We ran r2SCAN meta-GGA on CaFeRuAs₂ in I4̄m2 and found that its field gradient Vzz (Ru) is 3.31 ×10²¹ V/m², its field gradient's asymmetry (Ru) is 0.11, its quadrupole coupling size (Ru) is 36.9 MHz, its highest NQR line (Ru) is 11.0 MHz, its field gradient Vzz (As) is -3.00 ×10²¹ V/m² and its field gradient's asymmetry (As) is 0.90. When FrKTe₄ in P4/mmm is calculated with r²SCAN+rVV10, the field gradient Vzz (Fr) is -30.5 ×10²¹ V/m², the field gradient's asymmetry (Fr) is 0.00, the field gradient Vzz (K) is -1.37 ×10²¹ V/m², the field gradient's asymmetry (K) is 0.00, the quadrupole coupling size (K) is 2.00 MHz and the highest NQR line (K) is 1.00 MHz. We ran r2SCAN meta-GGA on Ba₂InSi in Amm2 and found that its field gradient Vzz (In) is -6.75 ×10²¹ V/m², its field gradient's asymmetry (In) is 0.94, its quadrupole coupling size (In) is 126 MHz, its highest NQR line (In) is 19.4 MHz, its field gradient Vzz (Si) is -2.17 ×10²¹ V/m² and its field gradient's asymmetry (Si) is 0.89. We ran r2SCAN meta-GGA on Sc₄Zn₂Ga₅ in P2/m and found that its field gradient Vzz (Zn) is 3.92 ×10²¹ V/m², its field gradient's asymmetry (Zn) is 0.81, its quadrupole coupling size (Zn) is 11.6 MHz and its highest NQR line (Zn) is 3.16 MHz. We ran r2SCAN meta-GGA on SrPt2Sb2 in C2/m and found that its field gradient Vzz (Sr) is -4.79 ×10²¹ V/m², its field gradient's asymmetry (Sr) is 0.36, its quadrupole coupling size (Sr) is 35.3 MHz, its highest NQR line (Sr) is 5.82 MHz, its field gradient Vzz (Sb) is 18.9 ×10²¹ V/m² and its field gradient's asymmetry (Sb) is 0.21. When Y₄AuS₂ in Cmcm is calculated with r2SCAN meta-GGA, the field gradient Vzz (S) is -0.36 ×10²¹ V/m², the field gradient's asymmetry (S) is 0.65, the quadrupole coupling size (S) is 0.608 MHz and the highest NQR line (S) is 0.324 MHz. We ran r2SCAN meta-GGA on LaAsO in P2₁/m and found that its field gradient Vzz (La) is 7.11 ×10²¹ V/m², its field gradient's asymmetry (La) is 0.46, its quadrupole coupling size (La) is 35.4 MHz, its highest NQR line (La) is 7.43 MHz, its field gradient Vzz (As) is 25.2 ×10²¹ V/m² and its field gradient's asymmetry (As) is 0.98. We ran r²SCAN+rVV10 on C13H13BrN2O2 in P21 and found that its field gradient Vzz (Br) is 73.7 ×10²¹ V/m², its field gradient's asymmetry (Br) is 0.08, its quadrupole coupling size (Br) is 550 MHz and its highest NQR line (Br) is 275 MHz. When YPd₂Au₄ in I4/mmm is calculated with r2SCAN meta-GGA, the field gradient Vzz (Y) is 2.76 ×10²¹ V/m², the field gradient's asymmetry (Y) is 0.00, the field gradient Vzz (Pd) is -3.14 ×10²¹ V/m², the field gradient's asymmetry (Pd) is 0.00, the quadrupole coupling size (Pd) is 50.2 MHz and the highest NQR line (Pd) is 15.1 MHz. When SrFeTa2N4 in Cmcm is calculated with r2SCAN meta-GGA, the field gradient Vzz (Sr) is -5.29 ×10²¹ V/m², the field gradient's asymmetry (Sr) is 0.56, the quadrupole coupling size (Sr) is 39.0 MHz, the highest NQR line (Sr) is 6.33 MHz, the field gradient Vzz (Fe) is 2.55 ×10²¹ V/m² and the field gradient's asymmetry (Fe) is 0.96. When V₄WMo₄ in I4/mmm is calculated with r2SCAN meta-GGA, the field gradient Vzz (V) is 0.61 ×10²¹ V/m², the field gradient's asymmetry (V) is 0.73, the quadrupole coupling size (V) is 0.767 MHz, the highest NQR line (V) is 0.155 MHz, the field gradient Vzz (W) is -2.53 ×10²¹ V/m² and the field gradient's asymmetry (W) is 0.00. When CsTl₃Po₂ in Immm is calculated with r²SCAN+rVV10, the field gradient Vzz (Cs) is -3.23 ×10²¹ V/m², the field gradient's asymmetry (Cs) is 0.79, the quadrupole coupling size (Cs) is 0.268 MHz and the highest NQR line (Cs) is 0.054 MHz. When RbSbBr6 in C2/c is calculated with r²SCAN+rVV10, the field gradient Vzz (Rb) is -0.96 ×10²¹ V/m², the field gradient's asymmetry (Rb) is 0.07, the quadrupole coupling size (Rb) is 3.09 MHz, the highest NQR line (Rb) is 1.55 MHz, the field gradient Vzz (Sb) is 1.89 ×10²¹ V/m² and the field gradient's asymmetry (Sb) is 0.36. When Ba₂IrInN in P4/mmm is calculated with r²SCAN+rVV10, the field gradient Vzz (Ba) is -17.6 ×10²¹ V/m², the field gradient's asymmetry (Ba) is 0.31, the quadrupole coupling size (Ba) is 100 MHz and the highest NQR line (Ba) is 50.9 MHz. When Rb₂BiF₆ in P2₁/c is calculated with r2SCAN meta-GGA, the field gradient Vzz (Rb) is 4.22 ×10²¹ V/m², the field gradient's asymmetry (Rb) is 0.74, the quadrupole coupling size (Rb) is 13.6 MHz, the highest NQR line (Rb) is 7.42 MHz, the field gradient Vzz (Bi) is 4.28 ×10²¹ V/m² and the field gradient's asymmetry (Bi) is 0.64. When Y₃MgAlS₇ in P6₃ is calculated with r2SCAN meta-GGA, the field gradient Vzz (Al) is -0.25 ×10²¹ V/m², the field gradient's asymmetry (Al) is 0.00, the quadrupole coupling size (Al) is 0.892 MHz and the highest NQR line (Al) is 0.268 MHz.